DFT results

crystal & symmetry & system & functional & remark & result \\
\hline
In2V2O7 & Fd-3m & - & r²SCAN+U & - & magnetic moment per atom 0.18 μB per atom \\
tetragonal O6Pb2SiTi & P4/mmm, No. 123 & - & vdW-DF-C09 & doubtful & electron band mass 0.60 m_0 \\
monoclinic BRh4Si & C2/c, No. 15 & - & DFT-r2SCAN & - & width of the hyperbolic frequency range 0.00 eV; average interband dielectric loss factor ε″ over the 800–2500 nm band 51 \\
monoclinic gallium oxide & - & F dopant on an O site neighboring a S dopant on an O site & DFT-HSE06 & the host may rearrange around F_O–S_O(+5); F_O–S_O(+5) may not be converged; shallow levels aren't counted & max. stable charge state 5 e \\
rhombohedral BiLi2O6Sb & R3, No. 146 & - & DFT-r2SCAN & - & crystallographic density Dx 6.15 g/cc; formation energy with respect to competing phases 48 meV per atom; cohesive energy (E_coh) 4.03 eV per atom \\
rhombohedral MnO8S2Sr & R-3, No. 148 & - & r²SCAN+U shifted to the HSE06 gap & - & refractive index at 589 nm (E ⊥ c) 1.69; real part of the refractive index for E ∥ c at 589 nm 1.68 \\
rhombohedral Cs3O8PuY3 & R-3m, No. 166 & - & r²SCAN+U & - & μ_0M_s 0.16 T \\
trigonal aluminum monotelluride & P-3m1, No. 164 & - & r²SCAN+rVV10 shifted to the HSE06 gap & - & refractive index at 589 nm (E ⊥ c) 3.06; real part of the refractive index for E ∥ c at 589 nm 2.95 \\
tetragonal Al4Au3SiSr2 & P-4m2, No. 115 & - & DFT-r2SCAN & - & absorption cross section per unit volume of a small sphere in water from 400 to 700 nm 21 μm²/μm³; absorption cross section per unit volume of a small sphere in water from 700 to 1350 nm 5.0 μm²/μm³ \\
monoclinic Ca3Ga2 & C2/c, No. 15 & - & DFT-r2SCAN & - & L* 81; CIE a* 1; b* 5; chroma (C*ab) 5 \\
orthorhombic NbVW & Imma, No. 74 & - & DFT-r2SCAN & - & shear modulus μ 90.2 GPa; E 239 GPa; Poisson's ratio ν 0.33; crystallographic density Dx 11.2 g/cc; bulk modulus 229 GPa; universal anisotropy factor AU 0.09 \\
trigonal MgO8Zn7 & P3m1, No. 156 & Li dopant on a Zn site, site 1b at 1/3 2/3 0.5, in the growth that favours it most & r²SCAN with HSE06 band edges & further charges may be stable & E_form at the VBM (q = +1) 2.10 eV; E_form at the VBM (q = 0) 1.64 eV; E_form at the VBM (q = -1) 2.18 eV \\
triclinic H4Mn7O24P6 & P-1, No. 2 & - & r²SCAN+U & - & shear modulus μ 40.7 GPa; E 107 GPa; Poisson's ratio ν 0.32; crystallographic density Dx 3.51 g/cc; bulk modulus 95.0 GPa; universal anisotropy factor AU 0.32 \\
a-ZnO-HfO2-SnO2-In2O3 (molar ratio 57:18.3:17.2:7.5) & - & - & r²SCAN+rVV10 & a learned potential made the glass & dens. 6.956 g/cc; E 121.974 GPa; mean number of nearest neighbours around a cation 5.158; average distance between bonded atoms 2.062 angstrom; E_form -2.102 eV per atom \\
monoclinic Bi4S5Se & C2/m, No. 12 & mobile electrons & r²SCAN+SOC & The undoped crystal's own electrons and holes change the coefficient by 10 μV/K or more up to 10¹⁸ per cm³ at 300 K, up to 10¹⁹ at 600 K and up to 10²⁰ at 900 K, and the second set's often at heavier doping and lower temperature too. Those values hang on the gap, and on giving electrons and holes the same relaxation time. r2SCAN usually makes a gap too narrow. HSE06 gives these bands a gap of 0.44 eV & Seebeck coefficient S at T = 600 K and doping concentration 1e+18 cm⁻³ -213 μV/K; Seebeck coefficient S at T = 600 K and doping concentration 1e+19 cm⁻³ -231 μV/K; Seebeck coefficient S at T = 600 K and doping concentration 1e+20 cm⁻³ -130 μV/K; Seebeck coefficient S at T = 600 K and doping concentration 1e+21 cm⁻³ -38 μV/K \\
monoclinic O8Sr2Zr3 & C2/m, No. 12 & - & MACE-MPA-0+D3(BJ) (machine-learned potential) & - & average volume per atom 15.6 A^3/atom \\